Calculated properties

crystal, space group, method, calculated absorption onset relative to the band gap [eV], direct optical absorption onset E_onset at 10 μm⁻¹ [eV], 589 nm absorption coefficient due to k-conserving transitions [per μm], ideal PCE at 0.5 μm absorber thickness (direct transitions only) [%]
MgPuN2, #12, r²SCAN shifted to the HSE06 gap, 0.05, 2.25, 7.9, 22.9
Ba4PtTi3O12, #156, r²SCAN shifted to the HSE06 gap, 0.35, 4.24, 0.00, 5.1
AuI, #67, r²SCAN+rVV10 shifted to the HSE06 gap, 1.16, 3.29, 0.00, 2.6
SrGa2Te4, #97, r²SCAN+rVV10 shifted to the HSE06 gap, 1.32, 2.48, 0.37, 7.1